Simulation summary

| Compound | Space group | Method | Remark | Result |
|---|---|---|---|---|
| NaZnBi6 | P21/m, #11 | r²SCAN | - | volume of the unit cell (16 atoms) 509.6 Å³ |
| dimagnesium silicate | P-3m1, #164 | r2SCAN+D3(BJ) | - | volume of the unit cell 144.0 Å³; number of formula units Z 2 |
| Pt6GeSi2 | P31m | PBEsol | doubtful: the cell's symmetry or starting geometry may have kept it from a lower structure | volume of the unit cell (9 atoms) 131.8 Å³ |
| Mn3Co2Ge5 | C2, #5 | r²SCAN | - | volume of the unit cell 855.0 Å³; number of formula units Z 6 |
| Hg4ZnSeTe4 | Cm | Stillinger-Weber (force field) | - | volume of the unit cell 627.1 Å³; number of formula units Z 2 |
| silver(I) sulfide | Cmcm, #63 | r2SCAN+rVV10 | - | volume of the unit cell (12 atoms) 232.3 Å³ |
| GeSiO4 | C2/m, #12 | PET-MAD-S 1.6 (machine-learned potential) | - | volume of the unit cell 226.0 Å³; number of atoms in the cell 24 |
| rock-salt indium mononitride | - | PW91 | - | volume of the unit cell 104.4 Å³; number of atoms in the cell 8 |
| Cd3HgS4 | Pm-3m, #221 | r²SCAN | - | volume of the unit cell 163.8 Å³; number of formula units Z 1 |
| Li2CdSiS2Se2 | Pc | SevenNet-l3i5 (machine-learned potential) | - | volume of the unit cell 365.6 Å³; number of atoms in the cell 16 |
| LaGaO2S | P4mm, #99 | HSE06+D3 | - | volume of the unit cell (Z = 1) 83.14 Å³ |
| PbSn3Po4 | Cmmm, #65 | r2SCAN+rVV10 | - | volume of the unit cell 551.5 Å³; number of formula units Z 2 |
| HfMoC | P3m1, #156 | PBEsol | - | volume of the unit cell (Z = 1) 41.38 Å³ |
| ZrGe | Fm-3m | PBEsol | - | volume of the unit cell (8 atoms) 160.1 Å³; volume per atom 20.02 Å³ |
| LaAlSiS5 | Cc, #9 | r2SCAN+rVV10 | - | volume of the unit cell (Z = 4) 681.9 Å³ |
| orthorhombic BaCu2Se2 | - | CHGNet 0.3.0 (machine-learned potential) | - | volume of the unit cell (20 atoms) 446.2 Å³; volume per atom 22.31 Å³ |
| Fe2Co3Pd3 | P-4m2 | SevenNet-l3i5 (machine-learned potential) | doubtful: it relaxed to a cell whose proportions differ from the given one's by over 8% | volume of the unit cell 105.2 Å³; number of formula units Z 1; volume per atom 13.15 Å³ |
| TiPd3Au2 | Cmmm, #65 | HSE12 | - | volume of the unit cell (Z = 2) 187.6 Å³ |
| Ni2AuIn | P4/mmm, #123 | optB88-vdW | - | volume of the unit cell (Z = 1) 59.37 Å³ |
| Ta3PtN | Cmcm, #63 | r²SCAN | - | volume of the unit cell (20 atoms) 294.0 Å³ |
| hafnium germanate | P-4m2, #115 | PBEsol | - | volume of the unit cell 62.63 Å³; number of formula units Z 1 |
| MgCd2S2Te | P3m1, #156 | PBEsol | - | volume of the unit cell (6 atoms) 162.2 Å³ |
| HgZn3Se2Te2 | Pm | PBEsol | - | volume of the unit cell 213.0 Å³; number of atoms in the cell 8 |
| ThW2 | Fd-3m, #227 | r²SCAN | - | volume of the unit cell (Z = 8) 503.0 Å³ |